First-principles data

Crystal & Symmetry & Functional & Result \\
\hline
tetragonal Cu$_{2}$ScTi$_{3}$ & No. 99 & r²SCAN & average net Bader charge per Sc atom 1.20 e; average net Bader charge per Ti atom 0.55 e; average net Bader charge per Cu atom -1.30 e \\
L10 NiPt & No. 123 & r²SCAN & average net Bader charge per Ni atom 0.43 e; average net Bader charge per Pt atom -0.43 e \\
tetragonal BaGa$_{2}$Te$_{4}$ & No. 125 & r2SCAN+rVV10 & average net Bader charge per Ba atom 1.44 e; average net Bader charge per Ga atom 0.71 e; average net Bader charge per Te atom -0.72 e \\
Cs3KMn2Br8 & P-3m1 & r2SCAN+U+rVV10 & average net Bader charge per Cs atom 0.87 e; average net Bader charge per K atom 0.82 e; average net Bader charge per Mn atom 1.30 e; average net Bader charge per Br atom -0.76 e \\
orthorhombic Au$_{2}$NiTi & No. 59 & r²SCAN & average net Bader charge per Ti atom 1.56 e; average net Bader charge per Ni atom -0.13 e; average net Bader charge per Au atom -0.72 e \\
orthorhombic ordered Ba$_{0.5}$Ca$_{0.5}$RhIn$_{2}$ & No. 38 & r²SCAN & average net Bader charge per Ba atom 1.13 e; average net Bader charge per Ca atom 1.39 e; average net Bader charge per Rh atom -1.16 e; average net Bader charge per In atom -0.05 e \\
orthorhombic Au$_{4}$La$_{3}$Zn$_{2}$ & No. 38 & r²SCAN & average net Bader charge per La atom 1.56 e; average net Bader charge per Au atom -1.18 e; average net Bader charge per Zn atom 0.02 e \\
tetragonal Ag$_{6}$S$_{8}$TaV & No. 115 & r2SCAN+rVV10 & average net Bader charge per Ag atom 0.42 e; average net Bader charge per Ta atom 1.95 e; average net Bader charge per V atom 1.55 e; average net Bader charge per S atom -0.75 e \\
HfZr2Pt & P4/mmm & r²SCAN & average net Bader charge per Zr atom 0.97 e; average net Bader charge per Pt atom -1.81 e \\
orthorhombic Ti$_{3}$V$_{13}$ & No. 38 & r²SCAN & average net Bader charge per Ti atom 0.73 e; average net Bader charge per V atom -0.17 e \\
monoclinic AgTe$_{3}$TiTl & No. 11 & r2SCAN+rVV10 & average net Bader charge per Tl atom 0.50 e; average net Bader charge per Ag atom 0.04 e; average net Bader charge per Ti atom 1.51 e; average net Bader charge per Te atom -0.68 e \\
triclinic Fe$_{2}$Sn$_{13}$ & No. 2 & r²SCAN & average net Bader charge per Fe atom -0.22 e; average net Bader charge per Sn atom 0.03 e \\